Simulation summary

formula & symmetry & method & result \\
\hline
Na$_{2}$Ta$_{5}$S$_{12}$ & P31m & r2SCAN & ρ$_{calc}$ 5.17 g cm⁻³; E$_{coh}$ 5.23 eV atom⁻¹; density of states at the Fermi level 0.50 per eV per atom \\
Ca$_{3}$Ni$_{2}$Ge$_{3}$ & Cmcm & r2SCAN & ρ$_{calc}$ 4.77 g cm⁻³; E$_{compound}$ − E$_{competing}$ phases 36 meV per atom; E$_{coh}$ 3.99 eV atom⁻¹; density of states at the Fermi level 0.65 per eV per atom \\